Simulation summary

| formula | space group | method | remark | result |
|---|---|---|---|---|
| AgNb4O9(AsO4) | #63 | hybrid DFT (HSE06) | - | calculated smallest direct gap 3.89 eV; calculated band gap with SOC 3.80 eV |
| PtIr2(NH3)10Cl10 | #12 | hybrid DFT (HSE06) | - | calculated smallest direct gap 1.88 eV; calculated band gap with SOC 1.67 eV; calculated minimum direct band gap with spin-orbit coupling 1.67 eV |
| Ni3(P2O7)2 | #1 | hybrid DFT (HSE06) | - | calculated smallest direct gap 0.84 eV |
| PHS2 | #33 | hybrid DFT (HSE06) | - | calculated smallest direct gap 3.60 eV; calculated band gap with SOC 3.46 eV |
| Ca2LaCuSe4 | #63 | hybrid DFT (HSE06) | - | calculated smallest direct gap 2.09 eV; calculated band gap with SOC 1.61 eV |
| Na3Cr2TiSe6 | #12 | hybrid DFT (HSE06) | - | calculated smallest direct gap 1.54 eV |
| BaEuCu2Te2F2 | #99 | hybrid DFT (HSE06) | - | calculated smallest direct gap 2.09 eV; calculated band gap with SOC 1.82 eV |
| Pt(SO4)2 | P21/c | hybrid DFT (HSE06) | - | calculated smallest direct gap 0.94 eV |
| V2CO | #166 | hybrid DFT (HSE06) | - | calculated smallest direct gap 0.91 eV |
| C7H5NOS | P-1 | hybrid DFT (HSE06) | - | calculated smallest direct gap 3.66 eV; calculated band gap with SOC 3.66 eV |
| Na3TbMo2O6 | #12 | r²SCAN+U | 4f levels left out | calculated smallest direct gap 3.78 eV |
| Sb4SiTe7 | #164 | hybrid DFT (HSE06) | - | calculated smallest direct gap 0.47 eV; calculated band gap with SOC 0.08 eV; calculated minimum direct band gap with spin-orbit coupling 0.08 eV |
| NaFe2Cl6 | C2 | hybrid DFT (HSE06) | - | calculated smallest direct gap 1.89 eV |
| ordered PtSe0.5S0.5 | #115 | hybrid DFT (HSE06) | - | calculated smallest direct gap 1.53 eV; density 10.37 g cm⁻³; energy relative to competing phases 16 meV per atom |
| 9R-BaMnO3 | R-3m | r²SCAN+U | - | calculated smallest direct gap 2.40 eV |
| InSn2Cl5 | I4/mcm | hybrid DFT (HSE06) | - | calculated smallest direct gap 3.51 eV; calculated band gap with SOC 3.43 eV |
| Ba3LaInS6 | R-3c | hybrid DFT (HSE06) | - | calculated smallest direct gap 3.39 eV; calculated band gap with SOC 3.33 eV |
| C6H2ClLi2N9 | #1 | hybrid DFT (HSE06) | - | calculated smallest direct gap 3.85 eV; calculated band gap with SOC 3.83 eV |
| Al3O4 | P63/mmc | DFT (r2SCAN) | - | calculated smallest direct gap 2.63 eV |
| MoS2 | #194 | GW (G₀W₀@r²SCAN) | - | calculated smallest direct gap 2.15 eV; QP weight at the VBM 0.74; renormalisation factor Z at the conduction-band minimum 0.74; calculated band gap with SOC 1.74 eV; calculated minimum direct band gap with spin-orbit coupling 2.07 eV |
| BaCd2O3 | #63 | hybrid DFT (HSE06) | - | calculated smallest direct gap 2.09 eV; density 6.66 g cm⁻³; energy relative to competing phases 108 meV per atom |
| Ca2TaN3 | #64 | hybrid DFT (HSE06) | - | calculated smallest direct gap 2.96 eV; calculated band gap with SOC 2.96 eV; calculated minimum direct band gap with spin-orbit coupling 2.96 eV |
| In3VO6 | R-3 | hybrid DFT (HSE06) | - | calculated smallest direct gap 1.74 eV |
| TlCuSbBr6 | #5 | hybrid DFT (HSE06) | - | calculated smallest direct gap 1.36 eV; calculated band gap with SOC 1.24 eV |